First-principles data

Calculations on D022 Al3Ta with B3LYP yield a formation enthalpy of -0.42 eV per atom. In experiments on it, the formation enthalpy is -26.1 kcal/mol (298 K).